hexagonal In2CuSc6 in P-62m / r²SCAN / nearest neighbours (Sc–Cu) 2.67 Å / nearest neighbours (Sc–In) 3.06 Å
PdNi2Al in P4/mmm / revTPSS / net moment 0.18 μB per atom